Computed values

1. Sc3SbTe2 (Immm): LDA electronic DOS in a window of about ±0.2 eV centered on the Fermi energy 0.652 states/eV per atom